Calculations on CdSn₃Se₂Te₂ (space group R3m, #160) with SevenNet-0 (machine-learned potential) yield a volume of 29.2 Å³/atom. Calculations on HCl (space group Pnma, #62) (P = 6 GPa) with rev-vdW-DF2 yield an electron effective mass of 0.56 m_e. With r²SCAN+rVV10, we obtain for melt-quenched amorphous silicon-nitrogen (76 at.% Si and 24 at.% N, density 2.488 g/cm³) (remark: a learned potential made the glass; this method failed its lab check; its conductivities tend to be low) a Allen-Feldman thermal conductivity at 300 K of 0.820 W/(m K) and a thermal diffusivity at 300 K of 0.457 mm²/s. With r2SCAN, we obtain for CaLaMg₁₇ (space group R3m, #160) a field gradient Vzz (Ca) of 0.16 ×10²¹ V/m², a field gradient's asymmetry (Ca) of 0.00, a quadrupole coupling size (Ca) of 0.162 MHz, a highest NQR line (Ca) of 0.035 MHz, a field gradient Vzz (La) of 0.58 ×10²¹ V/m² and a field gradient's asymmetry (La) of 0.00.